* tetragonal cesium palladium hydride (Cs$_{2}$PdH$_{4}$) (P4$_{2}$/mnm): DFT (LDA) cell volume V 304.5 Å³, number of formula units Z 2, volume per atom 21.75 Å³
* CdHgZn5Se7 (R3m): DFT-PBEsol cell volume V (hexagonal axes) 1008 Å³, number of formula units Z 3
* cubic Ca-Ag-Bi compound CaAgBi (F$\bar{4}$3m): vdW-DF-cx cell volume V (Z = 4) 324.3 Å³
* rhombohedral iron iodide (FeI$_{3}$) (R$\bar{3}$c): r2SCAN+U cell volume V (hexagonal axes, 24 atoms) 824.9 Å³